Computed values

| Crystal | Space group | Method | Remark | Result |
|---|---|---|---|---|
| BiAsO4 | I41/a | HSE06 | - | conventional cell volume 302.9 Å³; number of formula units Z 4 |
| zinc selenide | - | PET-OMAD-S+D3(BJ) (machine-learned potential) | - | unit-cell volume (Z = 4) 173.3 Å³ |
| AgAlSeS | P3m1, trigonal | rMS-RPBEl | - | cell volume 241.7 Å³; number of formula units Z 3; volume per atom 20.14 Å³ |
| gallium phosphide | R-3m, rhombohedral | r2SCAN | - | volume of the unit cell (hexagonal axes) 247.7 Å³; number of formula units Z 6; volume per atom 20.64 Å³ |
| MnBa2TeO6 | Fm-3m, cubic | HSEsol | not the ground state | volume of the conventional unit cell (Z = 4) 539.2 Å³ |
| Pb3Mg3Se2Te4 | P3m1, trigonal | HSE06 | - | cell volume (Z = 1) 437.6 Å³ |
| AlZn3 | Pm-3m, cubic | PBEsol | - | cell volume V (Z = 1) 58.99 Å³ |
| TiRu | Pnma | PET-OMat-S (machine-learned potential) | - | unit cell volume (Z = 4) 120.5 Å³ |
| PdPtSi2 | P21/m, monoclinic | optB88-vdW | - | unit cell volume (8 atoms) 124.2 Å³ |
| Mn2CdGeO6 | R3, rhombohedral | PBEsol | - | volume of the unit cell (hexagonal axes, Z = 3) 317.8 Å³; volume per atom 10.59 Å³ |
| calcium cyanamide | R-3m, rhombohedral | r2SCAN | - | unit-cell volume (hexagonal axes, Z = 3) 174.7 Å³ |
| Si2STeSe2 | Cm, monoclinic | rVV10 | - | volume of the conventional unit cell 353.6 Å³; number of formula units Z 2 |
| Ru2ZnCa7O12 | R32, rhombohedral | PBEsol | - | volume of the unit cell (hexagonal axes, Z = 3) 805.1 Å³ |
| NaBiTe2 | P3m1 | PET-MAD-S 1.6+D3(BJ) (machine-learned potential) | - | volume of the unit cell (4 atoms) 160.3 Å³ |
| Hf3GeO8 | Pmm2, orthorhombic | PBE | - | volume of the conventional unit cell 134.0 Å³; number of formula units Z 1 |
| ReW7 | C2/m, monoclinic | PBEsol | - | unit cell volume 248.8 Å³; number of formula units Z 2; volume per atom 15.55 Å³ |